At the r2SCAN+rVV10 with HSE06 band edges level, WSi2N4 on SnSe2 (remark: unreliable, as it has next to no gap; this method failed a lab check: barrier for holes) shows a valence-band edge of SnSe2 above that of WSi2N4 of -0.788 eV.
At the r2SCAN+rVV10 with HSE06 band edges level, a vertical MoTeS/WSe2 heterostructure of monolayers (remark: this method failed a lab check: barrier for holes) shows a valence-band edge of WSe2 above that of MoTeS of 0.946 eV.